At the r²SCAN level, Ba2LuBO2N2 (P4/mmm) shows a ρ of 6.24 g/cm3, an energy above the lowest-energy combination of other phases of 6 meV per atom and a cohesion energy of 5.97 eV per atom.

At the r2SCAN+U+rVV10 level, Cr3SbO6 (R-3) shows a ρ of 5.14 g/cm3.